{"compound": "AlCu", "space_group": "P63/mmc", "method": "PET-OMAD-S (machine-learned potential)", "unit cell volume [Å³]": 60.31, "number of atoms in the cell": 4, "volume per atom [Å³]": 15.08}
{"compound": "CoNi4Si10", "space_group": "C2/m, monoclinic", "method": "GGA-PBE", "unit cell volume (30 atoms) [Å³]": 397.0, "volume per atom [Å³]": 13.23}
{"compound": "PbSn", "space_group": "Pm-3m, cubic", "method": "WC", "unit cell volume (Z = 1) [Å³]": 56.10}
{"compound": "Co7Ge", "space_group": "Pmm2, orthorhombic", "method": "r²SCAN", "unit cell volume (8 atoms) [Å³]": 88.08}
{"compound": "Cu2Al2TeSeS2", "space_group": "P1, triclinic", "method": "GGA-PBEsol", "unit cell volume [Å³]": 333.9, "number of formula units Z": 2}
{"compound": "IrAgNi2Al4", "space_group": "R-3m, rhombohedral", "method": "r²SCAN", "unit cell volume (hexagonal axes) [Å³]": 318.5, "number of atoms in the cell": 24}
{"compound": "Hf11Ti35VSi", "space_group": "Pm", "method": "GGA-PBEsol", "unit cell volume [Å³]": 847.7, "number of formula units Z": 1, "volume per atom [Å³]": 17.66}
{"compound": "TiTaNi2AlSi3", "space_group": "Pmm2, orthorhombic", "method": "r²SCAN", "unit cell volume [Å³]": 107.5, "number of formula units Z": 1, "volume per atom [Å³]": 13.44}
{"compound": "La5Pb3", "space_group": "P63/mcm, hexagonal", "method": "r²SCAN", "unit cell volume [Å³]": 569.0, "number of atoms in the cell": 16, "volume per atom [Å³]": 35.56}
{"compound": "KZr5N6", "space_group": "R-3m, rhombohedral", "method": "r²SCAN", "unit cell volume (hexagonal axes, 36 atoms) [Å³]": 472.0}
{"compound": "Fe6Rh2N", "space_group": "I4/mmm, tetragonal", "method": "r²SCAN", "unit cell volume (Z = 2) [Å³]": 218.5}
{"compound": "NiV2", "space_group": "Fm-3m", "method": "r²SCAN", "unit cell volume [Å³]": 170.7, "number of formula units Z": 4, "volume per atom [Å³]": 14.22}